Calculated properties

Task: estimate the r²SCAN+rVV10 result for Au4Zn3Bi2 intermetallic (#139).
Answer: free-carrier plasma frequency along the direction where it is highest 6.01 eV and ħω_p,max − ħω_p,min 1.78 eV

Q: What does r²SCAN+rVV10 give for SrCaGa6 intermetallic (#25)?
A: The free-carrier plasma frequency along the direction where it is highest is 4.71 eV and the ħω_p,max − ħω_p,min is 2.97 eV.

Task: estimate the r²SCAN+rVV10 result for LuPbBi intermetallic (#129).
Answer: free-carrier plasma frequency along the direction where it is highest 5.56 eV and ħω_p,max − ħω_p,min 1.70 eV

Task: estimate the r²SCAN+rVV10 result for the zirconium tantalum telluride ZrTaTe6 (#6).
Answer: free-carrier plasma frequency along the direction where it is highest 6.82 eV and plasma frequency averaged over directions in the layer plane 5.05 eV

Task: estimate the r²SCAN+rVV10 result for TiAuCd6 intermetallic (#129).
Answer: free-carrier plasma frequency along the direction where it is highest 6.88 eV and ħω_p,max − ħω_p,min 2.31 eV

Q: What does r²SCAN+rVV10 give for the calcium platinum zinc germanide Ca2PtZnGe2 (#187)?
A: The free-carrier plasma frequency along the direction where it is highest is 5.10 eV and the ħω_p,max − ħω_p,min is 2.72 eV.

Q: What does r²SCAN+rVV10 give for CsAu3Cd4 intermetallic (#123)?
A: The free-carrier plasma frequency along the direction where it is highest is 4.74 eV and the ħω_p,max − ħω_p,min is 0.48 eV.

Q: What does r²SCAN+rVV10 give for calcium diazenide (#139)?
A: The free-carrier plasma frequency along the direction where it is highest is 7.12 eV and the ħω_p,max − ħω_p,min is 2.42 eV.

Task: estimate the r²SCAN+rVV10 result for Ca5Zn3 (I4/mcm).
Answer: free-carrier plasma frequency along the direction where it is highest 3.19 eV and ħω_p,max − ħω_p,min 0.25 eV

Q: What does r²SCAN+rVV10 give for RbIn4 intermetallic (#139)?
A: The free-carrier plasma frequency along the direction where it is highest is 5.21 eV and the ħω_p,max − ħω_p,min is 2.53 eV.

Task: estimate the r²SCAN+rVV10 result for Pt6HgIn5 intermetallic (#44).
Answer: free-carrier plasma frequency along the direction where it is highest 7.95 eV and ħω_p,max − ħω_p,min 5.18 eV

Task: estimate the r²SCAN+rVV10 result for PdPt2CdIn2 intermetallic (#65).
Answer: free-carrier plasma frequency along the direction where it is highest 8.29 eV and ħω_p,max − ħω_p,min 4.45 eV